First-principles data

formula, functional, ideal work of separation (W_sep) [J/m2], minimum atom–atom distance between film and substrate [angstrom], interfacial dipole energy [eV]
monoclinic Ag2ZnSiO4 (010) deposited on tetragonal ZrO2 (100), r²SCAN+rVV10, 1.82, 1.95, 0.62